First-principles data

Calculations on ScZn5 (C2/m) with DFT (r2SCAN) yield a real part of the dielectric function at 633 nm of -3.9 and an Im(ε) at 633 nm of 19.
Calculations on Mg5Pd6Zn (Immm) with DFT (r2SCAN) yield a real part of the dielectric function at 633 nm of -8.8 and an Im(ε) at 633 nm of 7.9.
Calculations on Sc4GeTe2S (P2/m) with DFT (r2SCAN) yield a real part of the dielectric function at 633 nm of 4.3 and an Im(ε) at 633 nm of 12.
With DFT (r2SCAN), we obtain for Zr5N2 (C2/c) a real part of the dielectric function at 633 nm of 0.31 and an Im(ε) at 633 nm of 17.
Calculations on Y8Ge3AsTe4 (R-3m) with r²SCAN+rVV10 yield a real part of the dielectric function at 633 nm of 7.7 and an Im(ε) at 633 nm of 11.
With DFT (r2SCAN), we obtain for ZrIrPtZn (I-4m2) a real part of the dielectric function at 633 nm of 14 and an Im(ε) at 633 nm of 21.
With DFT (r2SCAN), we obtain for YPd5Ge (P4/mmm) a real part of the dielectric function at 633 nm of 6.8 and an Im(ε) at 633 nm of 27.
With DFT (r2SCAN), we obtain for Co2PtSe4 (Fd-3m) a real part of the dielectric function at 633 nm of 4.2 and an Im(ε) at 633 nm of 19.
Calculations on Sr3Au4Bi4 (Immm) with r²SCAN+rVV10 yield a real part of the dielectric function at 633 nm of 6.0 and an Im(ε) at 633 nm of 17.
Calculations on YAgAl4Ge2 (R-3m) with DFT (r2SCAN) yield a real part of the dielectric function at 633 nm of 14 and an Im(ε) at 633 nm of 22.
Calculations on Ti3ZnO (Cmcm) with DFT (r2SCAN) yield a real part of the dielectric function at 633 nm of 1.9 and an Im(ε) at 633 nm of 23.
With DFT (r2SCAN), we obtain for Th3Ni3Sn4 (I-43d) a real part of the dielectric function at 633 nm of 10 and an Im(ε) at 633 nm of 19.
With DFT (r2SCAN), we obtain for Ni7As2Te (I4/mmm) a real part of the dielectric function at 633 nm of -3.3 and an Im(ε) at 633 nm of 15.
With DFT (r2SCAN), we obtain for La3Ag9Zn2 (Immm) a real part of the dielectric function at 633 nm of -11 and an Im(ε) at 633 nm of 15.
Calculations on Sr2IrSn2 (C2/m) with DFT (r2SCAN) yield a real part of the dielectric function at 633 nm of 3.2 and an Im(ε) at 633 nm of 12.
Calculations on Zr8Ti (I4/mmm) with DFT (r2SCAN) yield a real part of the dielectric function at 633 nm of -6.2 and an Im(ε) at 633 nm of 18.
With DFT (r2SCAN), we obtain for WCr (Pm-3m) a real part of the dielectric function at 633 nm of 6.3 and an Im(ε) at 633 nm of 29.
With DFT (r2SCAN), we obtain for MgAl7 (Fm-3m) a real part of the dielectric function at 633 nm of -54 and an Im(ε) at 633 nm of 44.
Calculations on CaZn17Al (R3m) with DFT (r2SCAN) yield a real part of the dielectric function at 633 nm of -26 and an Im(ε) at 633 nm of 34.
With DFT (r2SCAN), we obtain for ZrPd2Zn2 (C2/m) a real part of the dielectric function at 633 nm of -1.4 and an Im(ε) at 633 nm of 23.
Calculations on Mg4Pd5Sn6 (R3m) with DFT (r2SCAN) yield a real part of the dielectric function at 633 nm of -9.7 and an Im(ε) at 633 nm of 8.3.
With DFT (r2SCAN), we obtain for IrPtSi2 (Pmc2_1) a real part of the dielectric function at 633 nm of 12 and an Im(ε) at 633 nm of 11.
Calculations on BaRh2SnGe (I4mm) with DFT (r2SCAN) yield a real part of the dielectric function at 633 nm of 0.68 and an Im(ε) at 633 nm of 14.
With DFT (r2SCAN), we obtain for Ti3Au2Al (P4/mmm) a real part of the dielectric function at 633 nm of 0.38 and an Im(ε) at 633 nm of 17.